Simulation summary

With r2SCAN+rVV10, we obtain for KAgCdSe2 (Cmme) an energy above the convex hull of 41 meV/atom, an E_coh of 2.92 eV per atom and a ρ of 5.06 g/cm^3.